First-principles data

CaTi2O5 in P-1, No. 2 was studied in r²SCAN, where its cell volume equals 198.1 Å³ and its number of atoms in the cell equals 16. PrYCr2O6 in Imm2 was studied in PBE+U, where its cell volume equals 235.6 Å³ and its number of formula units Z equals 2. MgLa2FeSe6 in R-3, No. 148 was studied in r²SCAN (remark: doubtful), where its cell volume (hexagonal axes) equals 736.1 Å³, its number of atoms in the cell equals 30 and its volume per atom equals 24.54 Å³. Within r²SCAN, MnPdH3 in C2/c, No. 15 is found to have a cell volume (Z = 4) of 167.0 Å³. Within optB88-vdW, WReS2Te2 in P-6m2, No. 187 is found to have a cell volume (Z = 1) of 135.5 Å³. Within r²SCAN, MoRe2S4 in P-1 is found to have a cell volume (14 atoms) of 271.6 Å³. RbIn4IBr4 in P4, No. 75 was studied in r2SCAN+rVV10, where its cell volume (10 atoms) equals 327.6 Å³. Within LDA, LuCuGa in P6_3/mmc, No. 194 is found to have a cell volume (Z = 2) of 101.4 Å³. AlB2-type lutetium diboride was studied in rev-vdW-DF2, where its cell volume equals 33.18 Å³ and its number of atoms in the cell equals 3. SrPb2Br6 in C2/m was studied in r2SCAN+rVV10, where its cell volume equals 624.1 Å³ and its number of atoms in the cell equals 18. Within PBEsol, Cd2STe in Pmn2_1, No. 31 is found to have a cell volume of 232.1 Å³, a number of formula units Z of 2 and a volume per atom of 29.02 Å³. Within r²SCAN, FeZr11Sn4O32 in P1, No. 1 is found to have a cell volume (Z = 1) of 563.5 Å³.